We ran PW91 on Fe3Pt2Pd3Ni4 (P2/m) (remark: another spin order may be lower) and found that its total magnetic moment is 13.66 μB per formula unit.